First-principles data

r²SCAN+rVV10 predicts that ikunolite (Bi4S3) (R-3m) has a mean Bader charge on bismuth atoms of 0.69 e and a mean Bader charge on sulfur atoms of -0.93 e. DFT-r2SCAN gives La2O2Zn (I4/mmm) a mean Bader charge on lanthanum atoms of 1.88 e, a mean Bader charge on zinc atoms of -1.02 e and a mean Bader charge on oxygen atoms of -1.37 e. DFT-r2SCAN gives W3Ru (Pm-3n) a mean Bader charge on tungsten atoms of 0.32 e and a mean Bader charge on ruthenium atoms of -0.96 e. r²SCAN+rVV10 predicts that RbSrTaS4 (P21/m) has a mean Bader charge on rubidium atoms of 0.84 e, a mean Bader charge on strontium atoms of 1.56 e, a mean Bader charge on tantalum atoms of 2.04 e and a mean Bader charge on sulfur atoms of -1.11 e. DFT-r2SCAN gives Sc2SnZn3 (Fmmm) a mean Bader charge on scandium atoms of 1.44 e, a mean Bader charge on zinc atoms of -0.58 e and a mean Bader charge on tin atoms of -1.15 e. r²SCAN+rVV10 gives C13H17N3O (P2_1) a mean Bader charge on carbon atoms of 0.31 e, a mean Bader charge on hydrogen atoms of 0.04 e, a mean Bader charge on oxygen atoms of -1.12 e and a mean Bader charge on nitrogen atoms of -1.23 e. DFT-r2SCAN predicts that CrCu3Au12 (P4/mmm) has a mean Bader charge on chromium atoms of 1.00 e, a mean Bader charge on copper atoms of 0.42 e and a mean Bader charge on gold atoms of -0.19 e. r²SCAN+rVV10 predicts that C18H14O (P2_1) has a mean Bader charge on oxygen atoms of -1.21 e. DFT-r2SCAN predicts that Al3FeV12 (Pmmm) has a mean Bader charge on vanadium atoms of 0.22 e, a mean Bader charge on iron atoms of -1.38 e and a mean Bader charge on aluminum atoms of -0.41 e. DFT-r2SCAN predicts that Sc6GaSn2 (P-62m) has a mean Bader charge on scandium atoms of 1.30 e, a mean Bader charge on gallium atoms of -2.88 e and a mean Bader charge on tin atoms of -2.44 e. DFT-r2SCAN gives CaGa2Ni (Cmcm) a mean Bader charge on calcium atoms of 1.36 e, a mean Bader charge on nickel atoms of -0.79 e and a mean Bader charge on gallium atoms of -0.29 e. DFT-r2SCAN predicts that Ba3In2Al3 (P63/mmc) has a mean Bader charge on barium atoms of 1.10 e, a mean Bader charge on indium atoms of -1.29 e and a mean Bader charge on aluminum atoms of -0.25 e. r²SCAN+rVV10 predicts that cubic Br3CaCs has a mean Bader charge on cesium atoms of 0.88 e, a mean Bader charge on calcium atoms of 1.55 e and a mean Bader charge on bromine atoms of -0.81 e. r²SCAN+U predicts that RbNi4(PO4)3 (Pnnm) has a mean Bader charge on rubidium atoms of 0.89 e, a mean Bader charge on nickel atoms of 1.41 e, a mean Bader charge on phosphorus atoms of 3.86 e and a mean Bader charge on oxygen atoms of -1.51 e. DFT-r2SCAN gives EuIn2Y (P4/mmm) a mean Bader charge on europium atoms of 1.13 e, a mean Bader charge on yttrium atoms of 1.44 e and a mean Bader charge on indium atoms of -1.28 e. DFT-r2SCAN gives LaPd2Pt3 (P6/mmm) a mean Bader charge on lanthanum atoms of 1.78 e, a mean Bader charge on palladium atoms of -0.20 e and a mean Bader charge on platinum atoms of -0.46 e. DFT-r2SCAN predicts that Rh3Sc2Zr2 (R-3m) has a mean Bader charge on scandium atoms of 1.49 e, a mean Bader charge on zirconium atoms of 1.56 e and a mean Bader charge on rhodium atoms of -2.03 e. r²SCAN+rVV10 gives MgZnBi (C2/m) a mean Bader charge on magnesium atoms of 1.53 e, a mean Bader charge on zinc atoms of -0.64 e and a mean Bader charge on bismuth atoms of -0.89 e. DFT-r2SCAN predicts that AgO6V2 (C2/c) has a mean Bader charge on silver atoms of 1.18 e, a mean Bader charge on vanadium atoms of 2.28 e and a mean Bader charge on oxygen atoms of -0.96 e. DFT-r2SCAN predicts that Mg2HfZr4 (Cmmm) has a mean Bader charge on magnesium atoms of 0.47 e, a mean Bader charge on hafnium atoms of -0.34 e and a mean Bader charge on zirconium atoms of -0.15 e. r²SCAN+U predicts that Ac2NpO5 (C2/c) has a mean Bader charge on actinium atoms of 2.25 e, a mean Bader charge on neptunium atoms of 2.47 e and a mean Bader charge on oxygen atoms of -1.39 e. DFT-r2SCAN predicts that Rh2Ir (P-3m1) has a mean Bader charge on rhodium atoms of 0.04 e and a mean Bader charge on iridium atoms of -0.07 e. DFT-r2SCAN predicts that Co2GaGe2 (C2/c) has a mean Bader charge on cobalt atoms of -0.19 e, a mean Bader charge on gallium atoms of 0.37 e and a mean Bader charge on germanium atoms of 0.01 e. r²SCAN+rVV10 gives PuS4SrTl2 (P2/m) a mean Bader charge on thallium atoms of 0.60 e, a mean Bader charge on strontium atoms of 1.51 e, a mean Bader charge on plutonium atoms of 1.94 e and a mean Bader charge on sulfur atoms of -1.17 e. DFT-r2SCAN gives La2Y5 (C2/c) a mean Bader charge on lanthanum atoms of -0.04 e and a mean Bader charge on yttrium atoms of 0.02 e. DFT-r2SCAN gives HfNiPtSc (F-43m) a mean Bader charge on scandium atoms of 1.61 e, a mean Bader charge on hafnium atoms of 1.64 e, a mean Bader charge on nickel atoms of -1.06 e and a mean Bader charge on platinum atoms of -2.19 e. DFT-r2SCAN gives Sr3Ca4Sn4 (Immm) a mean Bader charge on strontium atoms of 1.34 e, a mean Bader charge on calcium atoms of 1.30 e and a mean Bader charge on tin atoms of -2.30 e. r²SCAN+U gives Ba3O24P6V4 (P2_1) a mean Bader charge on barium atoms of 1.69 e, a mean Bader charge on vanadium atoms of 2.07 e, a mean Bader charge on phosphorus atoms of 3.89 e and a mean Bader charge on oxygen atoms of -1.53 e. DFT-r2SCAN gives GeIrSn2Sr (I4mm) a mean Bader charge on strontium atoms of 1.41 e, a mean Bader charge on iridium atoms of -1.41 e, a mean Bader charge on tin atoms of 0.19 e and a mean Bader charge on germanium atoms of -0.40 e. DFT-r2SCAN predicts that Hf6PdTe2 (P-62m) has a mean Bader charge on hafnium atoms of 0.95 e, a mean Bader charge on palladium atoms of -2.22 e and a mean Bader charge on tellurium atoms of -1.74 e. DFT-r2SCAN gives Ac2LiPt4Si3 (P-4m2) a mean Bader charge on lithium atoms of 0.85 e, a mean Bader charge on actinium atoms of 1.78 e, a mean Bader charge on platinum atoms of -1.47 e and a mean Bader charge on silicon atoms of 0.48 e. r²SCAN+rVV10 gives C7H14ClN10O6Pr (P-1) a mean Bader charge on praseodymium atoms of 2.35 e, a mean Bader charge on carbon atoms of 1.13 e, a mean Bader charge on oxygen atoms of -1.27 e, a mean Bader charge on nitrogen atoms of -0.63 e, a mean Bader charge on hydrogen atoms of 0.32 e and a mean Bader charge on chlorine atoms of -0.76 e.